[DFT-r2SCAN] CoPt5Cu4 [P4/mmm, #123]: E_hull = 18 meV atom⁻¹, cohesive energy = 5.03 eV per atom, density of states at the Fermi level = 0.65 per eV per atom, Sommerfeld constant without mass enhancement = 15.3 mJ/(mol K²), ρ = 15.9 g/cm3, SOC-corrected formation energy = -0.147 eV per atom